Calculations on tin zirconium chloride (SnZrCl6) (R-3) with AM05 yield a unit cell volume (hexagonal axes, 24 atoms) of 698.4 Å³.

With MACE-MPA-0 (machine-learned potential), we obtain for yttrium indium nitride (YIn3N4) (Cmmm) a cell volume V of 215.7 Å³ and a number of atoms in the cell of 16.

Calculations on magnesium nickel telluride (MgNi5Te6) (P-31m) with DFT (r2SCAN) yield a unit cell volume (Z = 1) of 234.2 Å³.

With DFT (r2SCAN), we obtain for La7Hf (Fm-3m) a unit-cell volume (32 atoms) of 1096 Å³.

Calculations on Cs2SrBr2Cl2 (I2_12_12_1) with r2SCAN+rVV10 yield a unit cell volume (Z = 4) of 1011 Å³.

Calculations on Zr4ON (I4_1md) with DFT (r2SCAN) yield a volume of the conventional unit cell (Z = 4) of 385.4 Å³.

With DFT (LDA), we obtain for bcc tantalum a cell volume (2 atoms) of 34.30 Å³ and a volume per atom of 17.15 Å³.

Calculations on GdLaSiP9 (P2_1/m) with PBE+U yield a unit-cell volume (Z = 2) of 511.4 Å³ and a volume per atom of 21.31 Å³.

Calculations on lithium technetium oxide (Li3Tc2O8) (R-3m) with DFT (PBE) yield a unit-cell volume (hexagonal axes) of 485.2 Å³ and a number of formula units Z of 3.

With r2SCAN+D3(BJ), we obtain for In2AlTe3 (C2/m) a unit cell volume of 822.5 Å³ and a number of formula units Z of 4.

Calculations on chrome carbide (Cmcm) with r2SCAN+rVV10 yield a volume of the conventional unit cell (20 atoms) of 181.6 Å³.

With PET-OMat-S (machine-learned potential), we obtain for Mg4AuGa (I422) a unit cell volume (Z = 2) of 245.5 Å³ and a volume per atom of 20.46 Å³.

Calculations on TiMo2NiSi4 (Pm) with DFT (PBE) yield a volume of the conventional unit cell of 110.4 Å³ and a number of formula units Z of 1.

With r2SCAN+rVV10, we obtain for strontium indium selenide (Sr3In4Se5) (P-3m1) a unit cell volume of 351.6 Å³ and a number of atoms in the cell of 12.

Calculations on WMo intermetallic (Fd-3m) with rev-vdW-DF2 yield a unit-cell volume (16 atoms) of 253.8 Å³ and a volume per atom of 15.86 Å³.

Calculations on TiB2O5 (C2) with r2SCAN+rVV10 yield a conventional cell volume of 159.2 Å³ and a number of formula units Z of 2.

Calculations on Zr2NbIr intermetallic (Ama2) with DFT (PBEsol) yield a cell volume of 291.7 Å³ and a number of atoms in the cell of 16.

Calculations on HgZnSiS4 (I-4) with DFT (PBEsol) yield a cell volume V (Z = 2) of 297.1 Å³.

Calculations on titanium niobium carbide (Ti2Nb2C3) (R-3m) with PET-OMat-S (machine-learned potential) yield a unit cell volume (hexagonal axes, 21 atoms) of 256.0 Å³.

With hybrid DFT (HSE06), we obtain for BaPbScTiO6 (F-43m) a unit cell volume (Z = 4) of 529.5 Å³.

Calculations on Hf4CrSi (P4/mcc) with DFT (PBE) yield a conventional cell volume (12 atoms) of 225.4 Å³ and a volume per atom of 18.78 Å³.

Calculations on HfAgGa2 (P4/mmm) with DFT (PBE) yield a unit-cell volume of 70.38 Å³ and a number of atoms in the cell of 4.

Calculations on zirconium tantalum tungsten carbide (ZrTaWC3) (P-3m1) with DFT (PBEsol) yield a unit cell volume (12 atoms) of 134.4 Å³ and a volume per atom of 11.20 Å³.

With DFT (PBEsol), we obtain for CoNiZn2 (Fm-3m) a cell volume V of 182.0 Å³ and a number of formula units Z of 4.

Calculations on Sb3B5N8 (Pmm2) with DFT (LDA) yield a cell volume of 201.0 Å³ and a number of formula units Z of 1.

Calculations on Sr3RhIn3Sn2 (P-62m) with SevenNet-l3i5 (machine-learned potential) yield a unit cell volume of 255.7 Å³, a number of formula units Z of 1 and a volume per atom of 28.41 Å³.

With hybrid DFT (HSE06), we obtain for Ta3NbPd4 intermetallic (I4/mmm) a conventional cell volume (16 atoms) of 255.6 Å³.

Calculations on BeCd2SeTe2 (I-4m2) with DFT (PBEsol) yield a unit cell volume (12 atoms) of 334.0 Å³.

With mBEEF, we obtain for niobium arsenide (P-6m2) a conventional cell volume of 34.09 Å³ and a number of atoms in the cell of 2.

Calculations on palladium silver selenide (Pd5AgSe) (P4/mmm) with hybrid DFT (HSE06) yield a cell volume (7 atoms) of 112.9 Å³.

With WC, we obtain for BNbO4 (F-43m) a unit-cell volume of 444.4 Å³, a number of formula units Z of 4 and a volume per atom of 18.52 Å³.

Calculations on Pt3NbS4Se4 (P3m1) with PBE+D3(BJ) yield a volume of the conventional unit cell (12 atoms) of 228.1 Å³.